First-principles data

* Cs2As4O7 (space group Pmma): r²SCAN+rVV10 total spin moment 0.00 μB per formula unit
* NaMgAuSnO4 (space group P21/c): DFT-r2SCAN magnetic moment 0.00 μB/formula unit
* AuCoIn (space group P63/mmc): RPBE (remark: another spin order may be lower) magnetic moment 0.83 μB per formula unit
* CoNiCu (space group P4/nmm): rev-vdW-DF2 total spin moment 2.00 μB per formula unit
* K5Pd7Sc5Te19 (space group Pm): r²SCAN+rVV10 magnetic moment per formula unit 0.00 μB
* CoPd (space group P63/mmc): DFT-PBEsol (remark: another spin order may be lower) total magnetic moment per formula unit 2.23 μB
* Cs2WCl2F4 (space group C2/m): r²SCAN+U+rVV10 net moment 0.00 μB/formula unit
* YbBrCl2 (space group C2/m): r²SCAN+rVV10 net moment per formula unit 0.00 μB
* Fe4Pd7Ga (space group Pmmm): DFT-r2SCAN (remark: the magnetic order is undecided) total spin moment 0.00 μB per formula unit
* CsTa(PO4)2 (space group C2/m): DFT-HSE06 total spin moment per formula unit 0.00 μB
* Mn3Ni3Sn2 (space group P4mm): DFT-PBEsol (remark: another spin order may be lower) total magnetic moment 8.53 μB/formula unit
* Ti3FeAs2 (space group P-4m2): DFT-r2SCAN total magnetic moment 0.00 μB per formula unit
* HfMnAs (space group Pnma): DFT-r2SCAN net magnetic moment 0.00 μB per formula unit
* CoBC (space group P-6m2): DFT-PBE (remark: another spin order may be lower) magnetic moment 1.66 μB/formula unit
* Ni2TeO (space group P4/mmm): DFT-PBEsol (remark: not the ground state) net moment per formula unit 0.94 μB
* LiCu2TaTe4 (space group P-42m): r²SCAN+rVV10 net magnetic moment 0.00 μB per formula unit
* Cu2CdSnSe3S (space group Cm): DFT-r2SCAN magnetic moment 0.00 μB/formula unit
* Na2LiIn2Bi3 (space group Cmcm): r²SCAN+rVV10 magnetic moment 0.00 μB per formula unit
* La2FeAlO6 (space group P4/mmm): DFT-PBEsol (remark: doubtful; another spin order may be lower) total spin moment per formula unit 2.46 μB
* Li2Cr3SO8 (space group R-3m): DFT-PBEsol (remark: another spin order may be lower) magnetic moment 8.00 μB per formula unit
* V3W (space group R-3m): DFT-PBEsol net magnetic moment 0.00 μB per formula unit
* NaMn2O4 (space group P4122): DFT-r2SCAN total magnetic moment 0.00 μB/formula unit
* Sb2Se2S (space group R-3m): rev-vdW-DF2 net magnetic moment 0.00 μB/formula unit
* Heusler VCo2Al: BLYP magnetic moment 2.00 μB per formula unit
* LiV2CS2 (space group P-3m1): DFT-r2SCAN magnetic moment per formula unit 0.00 μB
* TlZn2Ga3S8 (space group P-4): r²SCAN+rVV10 magnetic moment per formula unit 0.00 μB
* CaPbBr4 (space group P21/c): rev-vdW-DF2 net moment m per formula unit 0.00 μ_B
* SrMn2Sb2 (space group I41md): DFT-r2SCAN total magnetic moment 0.00 μB per formula unit
* BaMnFeP2 (space group I-4m2): DFT-r2SCAN total magnetic moment 5.47 μB/formula unit
* PbThTe (space group P4/nmm): DFT-PBEsol magnetic moment per formula unit 0.00 μB
* ZrScRu2Co4C2 (space group I4/mmm): DFT-PBEsol (remark: another spin order may be lower) total magnetic moment 0.93 μB per formula unit
* TiV4MoO9 (space group P-1): DFT-HSE06 net moment per formula unit 0.00 μB